First-principles data

r2SCAN+rVV10 gives Ag2TeS [Cmc21] a highest phonon frequency of 284 cm-1, a mean phonon frequency of 120 cm-1, a Debye temperature of the mean phonon frequency of 230 K, a widest phonon gap of 33 cm-1, a zero point energy of 22.3 meV/atom and an isochoric specific heat at 298 K of 0.256 J/(g K).
r2SCAN predicts that ZnCrTeO6 [P-31c] has a highest phonon frequency of 730 cm-1, a mean phonon frequency of 397 cm-1, a Debye temperature of the mean phonon frequency of 761 K, a widest phonon gap of 26 cm-1, a zero point energy of 73.8 meV/atom and an isochoric specific heat at 298 K of 0.477 J/(g K).
r2SCAN+U predicts that MgMo2O2(PO4)2 [P-1] has a highest phonon frequency of 1213 cm-1, a highest longitudinal phonon frequency at gamma of 1193 cm-1, a mean phonon frequency of 475 cm-1, a Debye temperature of the mean phonon frequency of 912 K, a widest phonon gap of 201 cm-1 and a zero point energy of 88.4 meV/atom.
r2SCAN gives BaCaSn [P63mc] (remark: has imaginary modes; may be too low, without LO-TO splitting) a highest phonon frequency of 187 cm-1.
r2SCAN+rVV10 gives Cd3Zn2TeSe4 [Imm2] a highest phonon frequency of 230 cm-1, a highest longitudinal phonon frequency at gamma of 230 cm-1, a mean phonon frequency of 130 cm-1, a Debye temperature of the mean phonon frequency of 249 K, a widest phonon gap of 0 cm-1 and a zero point energy of 24.1 meV/atom.
r2SCAN+rVV10 predicts that Ba3Se4I2 [C2/c] has a highest phonon frequency of 262 cm-1, a mean phonon frequency of 98 cm-1, a Debye temperature of the mean phonon frequency of 188 K, a widest phonon gap of 99 cm-1, a zero point energy of 18.3 meV/atom and an isochoric specific heat at 298 K of 0.223 J/(g K).
r2SCAN gives CrOSe [C2/m] a highest phonon frequency of 618 cm-1, a highest longitudinal phonon frequency at gamma of 580 cm-1, a mean phonon frequency of 283 cm-1, a Debye temperature of the mean phonon frequency of 543 K, a widest phonon gap of 0 cm-1 and a zero point energy of 52.6 meV/atom.
r2SCAN+rVV10 gives Sr2Ca2SbAsO [I4mm] a highest phonon frequency of 421 cm-1, a highest longitudinal phonon frequency at gamma of 387 cm-1, a mean phonon frequency of 166 cm-1, a Debye temperature of the mean phonon frequency of 319 K, a widest phonon gap of 0 cm-1 and a zero point energy of 30.9 meV/atom.
r2SCAN gives La2GeS5 [P21/c] a highest phonon frequency of 433 cm-1, a highest longitudinal phonon frequency at gamma of 433 cm-1, a mean phonon frequency of 195 cm-1, a Debye temperature of the mean phonon frequency of 373 K, a widest phonon gap of 51 cm-1 and a zero point energy of 36.2 meV/atom.
r2SCAN predicts that filled beta-Mn-type Mo3Pd2N has a highest phonon frequency of 548 cm-1, a mean phonon frequency of 232 cm-1, a Debye temperature of the mean phonon frequency of 444 K, a widest phonon gap of 215 cm-1, a zero point energy of 43.1 meV/atom and an isochoric specific heat at 298 K of 0.257 J/(g K).
r2SCAN predicts that AgZnCr4Se8 [F-43m] has a highest phonon frequency of 282 cm-1, a mean phonon frequency of 166 cm-1, a Debye temperature of the mean phonon frequency of 318 K, a widest phonon gap of 7 cm-1, a zero point energy of 30.8 meV/atom and an isochoric specific heat at 298 K of 0.325 J/(g K).
r2SCAN predicts that Li10PbSi2O10 [C2/m] has a highest phonon frequency of 1015 cm-1, a highest longitudinal phonon frequency at gamma of 1015 cm-1, a mean phonon frequency of 433 cm-1, a Debye temperature of the mean phonon frequency of 831 K, a widest phonon gap of 139 cm-1 and a zero point energy of 80.5 meV/atom.